DFT results

Compound & Method & Remark & Result & measured \\
\hline
Im-3m W(110) on Fd-3m La2Hf2O7(110) & r²SCAN+rVV10 with HSE06 band edges & this method failed a lab check: a barrier's change between two metals on one substrate & barrier height Φ_Bn 2.29 eV; barrier height Φ_Bp 3.61 eV & - \\
Ge(110) with a Ni3Si overlayer & r²SCAN with HSE06 band edges & - & barrier height Φ_Bn 0.58 eV; barrier height Φ_Bp 0.07 eV & - \\
amorphous B0.8Mg0.2O1.4 on InAs & r²SCAN with hybrid band edges & a learned potential made the glass; this method failed its lab check & conduction-edge offset (B0.8Mg0.2O1.4 relative to InAs) 4.958 eV; valence-edge offset (hole barrier) 3.749 eV & - \\
Pt2Ge on Si(111) & r²SCAN with HSE06 band edges & - & barrier height Φ_Bn 1.00 eV; barrier height Φ_Bp 0.116 eV & - \\
β-Ga2O3(100) with a Hf2Au overlayer & r²SCAN with HSE06 band edges & this method failed its lab check & barrier height Φ_Bn -0.02 eV; barrier height Φ_Bp 4.21 eV & - \\
CaCN2(01-12) [R-3m] contacted by ScAl3(100) [Pm-3m] & r²SCAN+rVV10 with HSE06 band edges & this method failed a lab check: a barrier's change between two metals on one substrate & barrier height Φ_Bn 1.56 eV; barrier height Φ_Bp 3.29 eV & - \\
Ge(100) [Fd-3m] contacted by Ni(100) [Fm-3m] & r²SCAN+rVV10 with HSE06 band edges & this method failed a lab check: a barrier's change between two metals on one substrate & barrier height Φ_Bn 0.662 eV; barrier height Φ_Bp 0.00913 eV & Ni on Ge: Schottky barrier for electrons = 0.49 eV (300 K) \\
Si(100) with a Rh2Si overlayer, with Be segregated at the interface & r²SCAN with HSE06 band edges & this method failed its lab check & barrier height Φ_Bn 0.64 eV; barrier height Φ_Bp 0.48 eV & - \\
AlN(10-10) with a Pd3B overlayer & r²SCAN with HSE06 band edges & this method failed its lab check & barrier height Φ_Bn 3.08 eV; barrier height Φ_Bp 2.53 eV & - \\
ZnO(0001) with a TiSb overlayer & r²SCAN with HSE06 band edges & this method failed its lab check & barrier height Φ_Bn -0.79 eV; barrier height Φ_Bp 3.29 eV & - \\
SiSe2(010) [Ibam] contacted by Sc3InN(110) [Pm-3m] & r²SCAN+rVV10 with HSE06 band edges & this method failed a lab check: a barrier's change between two metals on one substrate & barrier height Φ_Bn 0.76 eV; barrier height Φ_Bp 1.90 eV & - \\
Ga2AsP(110) with a Ti overlayer & r²SCAN with HSE06 band edges & this method failed a lab check: a barrier's change between two contacts on one III–V crystal; this method failed a lab check: a barrier's change between two nitrides or other such compounds on Si or Ge & barrier height Φ_Bn 0.885 eV; barrier height Φ_Bp 0.923 eV & - \\
diamond(110) with an Au3In overlayer & r²SCAN with HSE06 band edges & this method failed its lab check & barrier height Φ_Bn 3.82 eV; barrier height Φ_Bp 1.48 eV & - \\
monolayer PdSe2/Sb(0001) & r²SCAN+rVV10 with HSE06 band edges & this method failed a lab check: a barrier's change between two contacts, against spectra & barrier height Φ_Bn 0.787 eV; barrier height Φ_Bp 1.46 eV & - \\
AlF3(0001) [R-3c] contacted by TiIr3(111) [Pm-3m] & r²SCAN+rVV10 with HSE06 band edges & this method failed a lab check: a barrier's change between two metals on one substrate & barrier height Φ_Bn 3.84 eV; barrier height Φ_Bp 6.91 eV & - \\
CdTe(110) with a Pd2Si overlayer & r²SCAN with HSE06 band edges & this method failed a lab check: a barrier's change between two contacts on one III–V crystal; this method failed a lab check: a barrier's change between two nitrides or other such compounds on Si or Ge & barrier height Φ_Bn 0.285 eV; barrier height Φ_Bp 0.958 eV & - \\
Ta3N5(001) [Cmcm] contacted by Pd(111) [Fm-3m] & r²SCAN+rVV10 with HSE06 band edges & this method failed a lab check: a barrier's change between two metals on one substrate & barrier height Φ_Bn 0.731 eV; barrier height Φ_Bp 1.50 eV & - \\
P6/mmm LaCu2(10-11) on Pnnm FeAs2(010) & r²SCAN+rVV10 with HSE06 band edges & this method failed a lab check: a barrier's change between two metals on one substrate & barrier height Φ_Bn 0.40 eV; barrier height Φ_Bp 0.92 eV & - \\
Ge(110) with a NbC overlayer & r²SCAN with HSE06 band edges & this method failed its lab check & barrier height Φ_Bn 0.48 eV; barrier height Φ_Bp 0.18 eV & - \\
monolayer GaTe/TaSe2 & r²SCAN+rVV10 with HSE06 band edges & this method failed a lab check: a barrier's change between two contacts, against spectra & barrier height Φ_Bn 1.664 eV; barrier height Φ_Bp 0.459 eV & - \\
Fm-3m DyH2(111) on Cmcm BaPdS2(110) & r²SCAN+rVV10 with HSE06 band edges & this method failed a lab check: a barrier's change between two metals on one substrate; 4f levels left out & barrier height Φ_Bn -0.06 eV; barrier height Φ_Bp 1.26 eV & - \\
SrCeN2(10-14) [R-3m] contacted by TmMg(100) [Pm-3m] & r²SCAN+rVV10 with HSE06 band edges & this method failed a lab check: a barrier's change between two metals on one substrate; 4f levels left out & barrier height Φ_Bn 0.17 eV; barrier height Φ_Bp 1.80 eV & - \\
ScAl3N4(010) [Cm] [wurtzite (11-20)] contacted by W(110) [Im-3m] & r²SCAN+rVV10 with HSE06 band edges & this method failed a lab check: a barrier's change between two metals on one substrate & barrier height Φ_Bn 2.22 eV; barrier height Φ_Bp 2.82 eV & - \\
Fm-3m Ag(110) on P21/c As2Se3(010), fit 2 & r²SCAN+rVV10 with HSE06 band edges & this method failed a lab check: a barrier's change between two metals on one substrate & barrier height Φ_Bn 0.753 eV; barrier height Φ_Bp 1.21 eV & - \\